Simulation summary

Task: estimate the DFT (r2SCAN) result for Te2SeSO8 [Cm].
Answer: volume 15.2 Å³ per atom

Q: What does PET-OMat-S (machine-learned potential) give for Ni6Al [R-3]?
A: The volume is 11.1 Å³ per atom.